{"compound": "cubic KRbNaInF6", "space_group": "F-43m", "method": "HSE06", "remark": "doubtful: the cell and its end members may not have kept one structure", "ΔH_mix relative to Rb2NaInF6 (Fm-3m) and K2NaInF6 (Fm-3m) [meV per atom]": 0.893}